## CaCuLuS$_3$ in Cmcm, No. 63
HSEsol results
unit cell volume (Z = 4): 467.0 Å³